Computed values

DFT (PBEsol) run on TiRh4Al5 in No. 123, -2.25% biaxial strain in the (001) plane finished: computed energy band gap = 0.00 eV
a learned potential, on slabs that it relaxed and DFT didn't run on InS (indium monosulfide) in No. 194 finished: mean surface energy γ of the equilibrium morphology (slabs relaxed by ML force field, not by DFT) = 0.31 J/m2, fractional contribution of the dominant facet family to the Wulff surface area, using MLFF-relaxed rather than DFT-relaxed slabs = 71 %, equilibrium morphology flatness from MLFF-optimised slabs without DFT re-optimisation = 4.47, elongation of the Wulff construction from slabs optimized with a machine learning interatomic potential but not with DFT = 1, sphericity Ψ of the Wulff construction from slabs optimized with a machine-learned interatomic potential and not with DFT = 0.64
r2SCAN with the coupling to phonons run on ZrSi2-type hafnium digermanide finished: γ (r2SCAN) = 2.50 mJ/(mol K²)
HSE12 run on Hf4Zr2FeAs2 in Amm2, -3% uniaxial strain along [010], other dimensions held finished: DOS within ~0.2 eV of E_F = 0.436 states/eV per atom, strain-induced change in total energy = 13.96 meV atom⁻¹, stress along the uniaxial loading direction (positive for tension) = -8.235 GPa
PET-MAD-S 1.6 (machine-learned potential) run on Sr2YBiO2Te3 in No. 8 finished: volume per atom = 28.0 Å³/atom
r2SCAN meta-GGA run on Na2LiBN2 in C2/m finished: volume per atom = 11.8 Å³/atom
r2SCAN meta-GGA run on half-Heusler HfRhSb finished: bandgap pressure coefficient α_P = 9.2 meV/GPa, computed derivative of the band gap with respect to ln V = -1.42 eV, computed dE_g^dir/d ln V = -6.13 eV, bulk modulus −V(∂P/∂V) = 155 GPa
DFT (PBEsol) run on Hf2ZrCo3 in No. 123, Ni at the Co position (14-fold site), 1 in 12 finished: DOS within ~0.4 eV of E_F = 0.947 states/eV per atom, spin polarisation of the electronic states near the Fermi level = -3.21 %, total spin moment per cell = 6.682 μ_B, highest spin moment of any atom = 0.895 μ_B
r2SCAN meta-GGA run on BaCa2Zn in No. 99 finished: E_f = -0.10 eV/atom
r2SCAN meta-GGA run on Eu2SiO3Cl2 in No. 87, at 300 K finished: upper cut-off frequency enclosing 50% of the integrated spectral thermal conductivity κ(ω) = 31 1/cm, upper cut-off frequency enclosing 90% of the integrated spectral thermal conductivity κ(ω) = 118 1/cm
HSE06 hybrid DFT run on Na2Co2F7 in No. 12 finished: largest absolute integrated magnetization in any Co atomic sphere = 3.21 μ_B, largest absolute integrated magnetization in any F atomic sphere = 0.10 μ_B
HSE06 with spin–orbit coupling run on AlxGa1−xP (x = 0.25)–Al0.875Ga0.125As0.0625P0.9375 heterointerface, strained to In0.0625Ga0.9375P (001) finished: CBM of Al0.875Ga0.125As0.0625P0.9375 relative to Al0.25Ga0.75P = -0.348 eV, VBM of Al0.25Ga0.75P relative to Al0.875Ga0.125As0.0625P0.9375 = 0.339 eV, computed bandgap of Al0.25Ga0.75P = 2.202 eV, computed bandgap of Al0.875Ga0.125As0.0625P0.9375 = 2.192 eV
TPSS run on BaPb2V6O18 in No. 5 finished: computed direct band gap = 2.856 eV
HSE06 hybrid DFT run on anorthite (CAS2) in No. 2, F at the O position, site 2i at 0.01 0.07 0.33 finished: transition level ε(+/-) measured from the VBM = 4.79 eV, transition level ε(+/-) measured down from the CBM = 1.93 eV
r2SCAN meta-GGA run on SrNi3Sn2 in No. 194 finished: shortest Ni–Sn distance = 2.49 Å, nearest-neighbour Ni–Ni distance = 2.66 Å, shortest Sr–Sn distance = 3.34 Å
DFT-LDA run on CoNi3Si8 in Pm-3m, -2.25% uniaxial strain along [110] finished: volume per atom = 12.5 Å³/atom